Formula & Space group & Case & Method & Remark & Result \\
\hline
YScNb$_2$Ge$_2$ & P4mm, no. 99 & - & DFT-r2SCAN & - & electric field gradient (EFG) V$_{zz}$ at yttrium nuclei -4.93 ×10²¹ V/m²; (V$_{xx}$ − V$_{yy}$)/V$_{zz}$ at the Y site 0.00; electric field gradient (EFG) V$_{zz}$ at scandium nuclei -1.75 ×10²¹ V/m²; (V$_{xx}$ − V$_{yy}$)/V$_{zz}$ at the Sc site 0.00; magnitude of the Sc quadrupole coupling constant 9.32 MHz; max. NQR freq. (Sc) 2.00 MHz \\
LaPtSbO$_6$ & P312, no. 149 & - & DFT-r2SCAN & - & conduction-band effective mass 3.40 m_0 \\
Dy$_3$SbO$_3$ & C2/m, no. 12 & - & r2SCAN shifted to the HSE06 gap & 4f levels left out & calculated onset energy in excess of the band gap E$_g$ 0.67 eV; optical absorption edge at 10 μm⁻¹ (direct transitions only) 1.76 eV; direct absorption coefficient at 589 nm 12 per μm; maximum theoretical PV efficiency for a 0.5-micrometer-thick absorber (direct absorption only) 15.2 % \\
amorphous Ge41As25Se34 & - & - & r2SCAN+rVV10 & a learned potential made the glass; its conductivities tend to be high & Cahill minimum lattice thermal conductivity at room temperature 0.40 W/m·K; high-temperature minimum thermal conductivity (Cahill model) 0.41 W/m·K; longitudinal sound velocity 3.07 km/s; transverse sound velocity v$_t$ 1.71 km/s \\
rhenium hexachloride & P$\bar{3}$1m, no. 162 & - & DFT-r2SCAN & - & density of states within about 0.2 eV of the Fermi energy 0.491 states/eV per atom; electron spin polarization in an energy window around E$_F$ 99.76 %; largest local magnetic moment (spin contribution) 0.933 μ_B \\
Sc$_2$LaAl$_9$ & R$\bar{3}$m, no. 166 & - & DFT-PBEsol & - & lowest zone-centre optic mode frequency (negative when imaginary) 101.7 cm-1; phonon-limited in-plane resistivity ρ$_{ab}$ at room temperature 28.89 μΩ-cm; c-axis ρ$_e$-ph at room temperature 41.53 μΩ-cm; e-ph coupling constant 0.352; electron mean free path at room temperature 6.121 nm \\
Mg$_6$ZnAl & P$\bar{6}$m2, no. 187 & neutral Al-on-Zn antisite (Al$_{\mathrm{Zn}}$), simulation box of 48 atoms & DFT-PBEsol & - & density of states within about 0.4 eV of the Fermi energy 0.395 states/eV per atom \\
monoclinic HfO2 & P21/c & interstitial Cu & r2SCAN with HSE06 band edges & further charges may be stable & unpaired-electron count n$_{unp}$ at a net charge of +3 0.00; unpaired-electron count n$_{unp}$ at a net charge of +2 1; unpaired-electron count n$_{unp}$ at a net charge of +1 0.00; unpaired-electron count n$_{unp}$ at a net charge of -1 0.00 \\
RuHBr$_4$ & C2/c, no. 15 & - & r2SCAN+rVV10 shifted to the HSE06 gap & - & long-wavelength limit of the optical refractive index n$_∞$ 2.20; ion-clamped dielectric constant 4.84; Δn(λ → ∞) 0.183; birefringence (λ = 589 nm) 0.766; optical absorption edge at 1 μm⁻¹ (direct transitions only) 1.88 eV \\
CuAlSe$_2$ (101)/ZnGeAs$_2$ (101), fit 2 & - & - & r2SCAN+rVV10 & - & ideal work of adhesion 0.77 J/m^2; minimum film–substrate interatomic distance 2.41 angstrom; interface dipole -0.12 eV \\
amorphous Sn42Ga38Zn20 oxide & - & - & r2SCAN+rVV10 & a learned potential made the glass; this method failed its lab check; its conductivities tend to be low & κ$_{AF}$ at room temperature 0.835 W/m·K; thermal diffusivity coefficient at room temperature 0.326 mm²/s \\
Ca$_3$YAu$_4$ & Im$\bar{3}$m, no. 229 & Mg at the Ca position (Mg$_{\mathrm{Ca}}$), substituted fraction x = 1/12 & AM05 & doubtful: it includes the strain energy of another functional's geometry & ΔE$_{sub}$ 0.5 eV \\